PBEsol gives L12 TiAl3 (Pm-3m) a cell volume V of 61.55 Å³ and a number of formula units Z of 1.

r2SCAN predicts that ordered BaCu3Ga0.5Al0.5 (R-3m) has a cell volume V (hexagonal axes) of 604.2 Å³, a number of atoms in the cell of 30 and a volume per atom of 20.14 Å³.

PET-OMAD-S (machine-learned potential) gives CsRbLi4Br6 (C2/m) a cell volume V of 658.8 Å³, a number of formula units Z of 2 and a volume per atom of 27.45 Å³.

PBEsol predicts that ZrPtNiCd (F-43m) has a cell volume (16 atoms) of 261.3 Å³.

MACE-MPA-0 (machine-learned potential) predicts that Zr4C3O (Pm-3m) has a unit cell volume of 103.1 Å³, a number of formula units Z of 1 and a volume per atom of 12.89 Å³.

PET-OMAD-S (machine-learned potential) predicts that CaTl3 (Pm-3m) has a unit-cell volume of 107.9 Å³, a number of atoms in the cell of 4 and a volume per atom of 26.98 Å³.

r2SCAN predicts that Y6SiSe2S3 (C2/m) has a conventional cell volume of 546.7 Å³ and a number of formula units Z of 2.

MACE-MPA-0 (machine-learned potential) gives BaSiN2 (Cmce) a unit cell volume (32 atoms) of 501.7 Å³.

r2SCAN+rVV10 gives Rb3KCaCl6 (R-3c) a unit-cell volume (hexagonal axes) of 2048 Å³, a number of formula units Z of 6 and a volume per atom of 31.03 Å³.

PET-OMat-S (machine-learned potential) gives zincblende magnesium telluride a conventional cell volume of 276.3 Å³, a number of formula units Z of 4 and a volume per atom of 34.54 Å³.

r2SCAN+rVV10 gives NaGaTe2 (I4/mcm) a cell volume (16 atoms) of 453.1 Å³.

r2SCAN+D3(BJ)-ATM predicts that MgZn3Te4 (Pm) has a volume of the unit cell of 235.5 Å³ and a number of formula units Z of 1.

r2SCAN predicts that PuCo2Si2 (I4/mmm) has a unit cell volume (Z = 2) of 146.6 Å³ and a volume per atom of 14.66 Å³.

PET-OMat-S (machine-learned potential) predicts that Ag2GeS3 (Cmc2_1) has a cell volume V (24 atoms) of 550.3 Å³.

RPBE predicts that B13Ge2 (R-3m) has a unit cell volume (hexagonal axes, 45 atoms) of 428.5 Å³ and a volume per atom of 9.522 Å³.

r2SCAN predicts that CaZn3O4 (R-3m) has a unit-cell volume (hexagonal axes) of 256.4 Å³ and a number of formula units Z of 3.

PET-OMAD-S (machine-learned potential) gives Hf3Si3N8 (R3) a volume of the conventional unit cell (hexagonal axes, Z = 3) of 485.1 Å³.

MACE-MPA-0 (machine-learned potential) predicts that YbPd3B2 (P6/mmm) has a unit cell volume of 82.14 Å³ and a number of atoms in the cell of 6.

PBE+U predicts that MgNi4O6 (Cmcm) has a unit cell volume of 418.0 Å³, a number of formula units Z of 4 and a volume per atom of 9.500 Å³.

r2SCAN+rVV10 gives RbAgHg2I6 (P1) a unit cell volume (10 atoms) of 393.6 Å³ and a volume per atom of 39.36 Å³.

HSE06 predicts that CsS (Immm) has a unit cell volume (8 atoms) of 347.1 Å³.

LAK gives IrIn2 (P4/mmm) a cell volume V (Z = 1) of 64.95 Å³.

MACE-MPA-0 (machine-learned potential) gives InBPAs (R3m) a unit-cell volume (hexagonal axes) of 241.8 Å³ and a number of formula units Z of 3.

PBEsol gives KIn3As2Te2 (P-4m2) a volume of the unit cell of 278.9 Å³ and a number of atoms in the cell of 8.